Simulation summary

Ni3Sc2Ca (P4/mmm) / HSE12s (remark: without LO-TO splitting) / maximum zone-center phonon frequency (no LO-TO splitting) 248 1/cm
GaNi6Ta (P-6m2) / GGA-PBEsol (remark: without LO-TO splitting) / maximum zone-center phonon frequency (no LO-TO splitting) 288 1/cm
LaInC (P4/nmm) / MACE-MPA-0 (machine-learned potential) (remark: doubtful: it relaxed to a cell whose proportions differ from the given one's by over 8%; without LO-TO splitting) / maximum zone-center phonon frequency (no LO-TO splitting) 458 1/cm
SnK2Br4 (C2/m) / HSE (remark: without LO-TO splitting) / maximum zone-center phonon frequency (no LO-TO splitting) 136 1/cm